Q: What does PBEsol+DMFT at 600 K with a fixed double counting, paramagnetic give for Cr2Nb2C3 (C2/m, #12)?
A: The DMFT spectral gap in the paramagnetic state is 0.0 eV, the DMFT mass enhancement is 1.30, the γ_DMFT per f.u. is 12.7 mJ/(mol K²), the largest equal-time local moment along one axis in DMFT is 1.94 μB and the maximum persistent local moment μ_loc (one Cartesian component, paramagnetic DMFT) is 0.30 μB.